Zr₂GaP (space group R-3m, no. 166) | r2SCAN | minimum optical phonon frequency ω_min at the Γ point (imaginary modes negative) 154.4 1/cm
Nb₂CoIr₅ (space group I4/mmm, no. 139) | PET-OMat-S (machine-learned potential) | transverse wave speed cT in a polycrystalline solid 3.249 km/s | θD from elastic constants 437.6 K
BaGa₃Ge (space group I4mm, no. 107) | r2SCAN | average volume of barium atoms by Bader partitioning 26.1 Å3 | average volume of gallium atoms by Bader partitioning 20.8 Å3 | average volume of germanium atoms by Bader partitioning 24.8 Å3
chalcopyrite ZnSiAs₂, P substitutional on Si, at the allowed chemical potentials that minimize its formation energy | r²SCAN with HSE06 band edges | ΔEf(q = +1) with the Fermi energy at the VBM 0.30 eV | ΔEf(q = 0) with the Fermi energy at the VBM 1.53 eV | ΔEf(q = -1) with the Fermi energy at the VBM 2.98 eV | ΔEf(q = -2) with the Fermi energy at the VBM 4.98 eV | ΔEf(q = -3) with the Fermi energy at the VBM 7.15 eV
Sc8TaSbS4 (space group Amm2) | HSE06 | heat of formation -1.27 eV per atom
ErMoO₄F (space group P2₁/c, no. 14) | r2SCAN | elastic constant C46 4.7 GPa
Pt₄Ag (space group I4/mmm, no. 139) | r2SCAN | Ag–Ag nearest-neighbor distance 2.77 Å | Pt–Pt nearest-neighbor distance 2.77 Å
SrVSbO₆ (space group Cm, no. 8) | evGW0@r²SCAN | calculated bandgap 4.49 eV
RuCuAl₄ (space group C2/m, no. 12), +1.5% uniaxial deformation along [100] | r2SCAN | lattice parameter a 9.019 Å | lattice parameter b 3.153 Å | unit-cell parameter c 6.251 Å | crystallographic density Dx 5.436 g cm⁻³ | nearest-neighbor distance averaged over all atoms 2.576 Å | distance from copper to the closest atom in its first coordination shell 2.563 Å
Sr₃YRhO₆ (space group R-3c, no. 167), positive charge carriers (holes) | r²SCAN + spin-orbit coupling (remark: The holes are so heavy that they may hop rather than move in bands, which the calculation assumes) | maximum S²σ/τ at 300 K 9.6 ×10¹⁰ W/(m K² s) | maximum S²σ/τ at 600 K 9.9 ×10¹⁰ W/(m K² s) | maximum S²σ/τ at 900 K 9.4 ×10¹⁰ W/(m K² s)
ordered K₀.₅Li₀.₅HgCl₃ (space group R-3, no. 148) | HSE06 | calculated bandgap 3.88 eV
RbScIn₂Br₆ (space group R-3, no. 148) | r²SCAN+rVV10 | calculated bandgap 2.87 eV
Ti2Pd3 (space group Cmcm) | r2SCAN | r.m.s. band velocity at the Fermi level 0.29 ×10⁶ m/s | logarithmic average phonon frequency ω_log 12 meV | λ-weighted rms phonon frequency √⟨ω²⟩ 16 meV | Eliashberg function moment 2∫ω α²F(ω) dω 110 meV² | phonon energy at which the cumulative electron-phonon coupling λ(ω) reaches half its total 11 meV | phonon cutoff energy 36 meV
Ag₂PTeSe₄ (space group P1, no. 1) | r²SCAN+rVV10 | atomic volume 24.8 Å^3/atom
Sc₂InC (space group R-3m, no. 166) | r2SCAN | product of resistivity and electron mean free path along the least favourable axis 190 ×10⁻¹⁶ Ω m²
Cu₅AlO₃S (space group P1, no. 1) | r²SCAN+rVV10 | calculated lowest direct bandgap 0.20 eV
Ba₂ZrOSe₃ (space group Immm, no. 71) | r²SCAN+rVV10 | Zr–O nearest-neighbor distance 2.07 Å | Zr–Se nearest-neighbor distance 2.64 Å | Ba–Se nearest-neighbor distance 3.24 Å
Y2Au3Zn2 (space group Cmcm) | r2SCAN | ε2^inter(3 eV) 8.3 | ε2^inter(5 eV) 6.2
ordered PbS₀.₆Se₀.₄ (space group C2/m, no. 12) | PET-OMat-S (machine-learned potential) | atomic volume 28.2 Å^3/atom
Te (space group R-3m) | r²SCAN+rVV10 | ε2^inter(0.5 eV) 65 | ε2^inter(0.75 eV) 18 | ε2^inter(1 eV) 6.2 | ε2^inter(1.25 eV) 3.0 | ε2^inter(1.5 eV) 1.7 | ε2^inter(2 eV) 0.71
LaRuAs₂ (space group R-3m, no. 166) | PET-MAD-S 1.6 (machine-learned potential) | C44 52.14 GPa | Poisson's ratio (Voigt–Reuss–Hill average) 0.324 | polycrystalline longitudinal sound velocity 4.123 km/s | transverse wave speed cT in a polycrystalline solid 2.102 km/s | θD from elastic constants 256.8 K
VO(PO₄) (space group P4/n, no. 85), vacancy on the vanadium sublattice | r²SCAN+rVV10 with HSE06 band edges (remark: further charges may be stable) | ZPL energy for electron capture by the 0 charge state 1.63 eV | dFC (electron capture, initial charge state 0) 0.86 eV | free-to-bound emission peak (radiative electron capture, initial q = 0) 0.77 eV | photoluminescence linewidth at 300 K for recombination of a conduction-band electron with the defect in charge state 0 0.67 eV
tetragonal FePd(101)/monoclinic Ta₂O₅(100) interface | r²SCAN+rVV10 with HSE06 band edges (remark: this method failed a lab check: a barrier's change between two metals on one substrate) | electron barrier height 0.70 eV | hole barrier height 3.99 eV
ordered Mg₀.₆Hg₀.₄S (space group I-4m2, no. 119), same cell size and shape as Mg₃Hg₂Se₅ | r2SCAN | me* 0.21 mₑ